Calculated properties

Task: estimate the PET-OMat-S (machine-learned potential) result for Ag2SiSe3 in Cm, monoclinic.
Answer: unit cell volume (12 atoms) 306.1 Å³